Computed values

Within HSE06 + spin-orbit coupling, holes in BaGa2H2 [P-3m1] is found to have a Seebeck coefficient at 600 K and a carrier concentration of 1e+18 cm⁻³ of -26 uV/K, a Seebeck coefficient at 600 K and a carrier concentration of 1e+19 cm⁻³ of -23 uV/K, a Seebeck coefficient at 600 K and a carrier concentration of 1e+20 cm⁻³ of 16 uV/K and a Seebeck coefficient at 600 K and a carrier concentration of 1e+21 cm⁻³ of 33 uV/K. Positive charge carriers (holes) in chalcopyrite CuAlSe2 was studied in r2SCAN + spin-orbit coupling, where its Seebeck coefficient at 600 K and a carrier concentration of 1e+18 cm⁻³ equals 679 uV/K, its Seebeck coefficient at 600 K and a carrier concentration of 1e+19 cm⁻³ equals 482 uV/K, its Seebeck coefficient at 600 K and a carrier concentration of 1e+20 cm⁻³ equals 296 uV/K and its Seebeck coefficient at 600 K and a carrier concentration of 1e+21 cm⁻³ equals 150 uV/K.